LiCu3TiS4 in P-43m | DFT (r2SCAN) | electron effective mass for density of states calculations: 3.6 m_0 | effective density of states for electrons at room temperature: 1.7e+20 cm^-3 | energy separation to the next conduction band: 0.35 eV | effective hole mass: 0.96 m_0 | hole DOS mass m_dh: 2.1 m_0 | valence-band effective DOS at room temperature: 7.8e+19 cm^-3
InMg2AgS4 in I-42m, absolute temperature 300 K | DFT (r2SCAN) | lattice thermal conductivity κ_L: 3.1 W/m-K | κ_lat without phonon-isotope scattering: 3.2 W/m-K | lattice thermal conductivity of a polycrystal with 100 nm grains: 2.0 W/m-K | thermal diffusivity α (lattice only): 2.0 mm²/s | volumetric heat capacity at constant volume: 1.58 MJ/(m³ K) | specific-heat-weighted anharmonic phonon linewidth in percent of frequency: 2.1
YScAgGa in F-43m | DFT (r2SCAN) | Fermi-level density of states: 0.58 per eV per atom
Ba4Ca3Mg in P4/mmm | DFT (r2SCAN) | bulk elastic modulus: 13 GPa